First-principles data

InGa3AsBi3 (space group Amm2) by GGA-PBEsol -> cell volume (Z = 2) 492.5 Å³, volume per atom 30.78 Å³
NiSb (space group F-43m) by MACE-MPA-0 (machine-learned potential) -> cell volume 188.5 Å³, number of atoms in the cell 8
InGaBi2 (space group P4/mmm) by GGA-PBE -> cell volume (4 atoms) 112.7 Å³
V5Cr3 (space group R32) by HISS (remark: doubtful: it relaxed to a cell whose proportions differ from the given one's by over 8%) -> cell volume (hexagonal axes) 297.9 Å³, number of atoms in the cell 24, volume per atom 12.41 Å³
Cs2AgAsI6 (space group Fm-3m) by r²SCAN -> cell volume (40 atoms) 1627 Å³
Ta3AlC (space group Cmcm) by GGA-PBEsol -> cell volume (Z = 4) 292.0 Å³
AgTaO3 (space group R-3c) by PET-OMat-S (machine-learned potential) -> cell volume (hexagonal axes, Z = 6) 372.8 Å³, volume per atom 12.43 Å³
HfTiMoCu (space group P4mm) by TM -> cell volume (4 atoms) 64.43 Å³
MgCd3Se3Te (space group Pmm2) by SCAN -> cell volume 189.2 Å³, number of formula units Z 1
TiSnO4 (space group Cmmm) by rigid-ion Morse (force field) -> cell volume 134.4 Å³, number of atoms in the cell 12
BaHgSn (space group P6_3/mmc) by GGA-PBE -> cell volume (6 atoms) 209.5 Å³, volume per atom 34.91 Å³
Hf5CN4 (space group R-3m) by PET-OMAD-S (machine-learned potential) -> cell volume (hexagonal axes, Z = 3) 346.4 Å³
B4AlNP4 (space group R3m) by GFN1-xTB (tight binding) -> cell volume (hexagonal axes) 361.4 Å³, number of formula units Z 3
CsLiPuO3 (space group P2_1/m) by r²SCAN -> cell volume 216.0 Å³, number of formula units Z 2, volume per atom 18.00 Å³
Ba3Mo2O9 (space group R-3c) by r²SCAN+U -> cell volume (hexagonal axes) 1240 Å³, number of atoms in the cell 84
SrCaGe2N2 (space group P2_1/m) by GGA-PBEsol -> cell volume (12 atoms) 201.5 Å³
CsCuZrN2 (space group P-4m2) by GGA-PBEsol -> cell volume (Z = 1) 96.84 Å³
CuNbO3 (space group C2/m) by r²SCAN+U -> cell volume (40 atoms) 550.0 Å³
ZrNbAl4 (space group F-43m) by r²SCAN -> cell volume 399.1 Å³, number of atoms in the cell 24
LaAg3S3 (space group R-3) by HSE -> cell volume (hexagonal axes, Z = 6) 971.0 Å³, volume per atom 23.12 Å³
HfNF (space group P2_1/m) by r²SCAN -> cell volume 74.70 Å³, number of formula units Z 2, volume per atom 12.45 Å³
Sc5CN4 (space group I4/m) by r²SCAN -> cell volume 233.0 Å³, number of atoms in the cell 20
Ca2TlIO6 (space group R3) by MACE-MPA-0 (machine-learned potential) -> cell volume (hexagonal axes) 479.8 Å³, number of atoms in the cell 30
Pr2PdO4 (space group I4/mmm) by CHGNet 0.3.0 (machine-learned potential) -> cell volume (14 atoms) 208.2 Å³, volume per atom 14.87 Å³